Simulation summary

1. CdZn4O2Te3 in R3m, rhombohedral: PBEsol+U density of states within about 0.2 eV of the Fermi level 0.118 states/eV per atom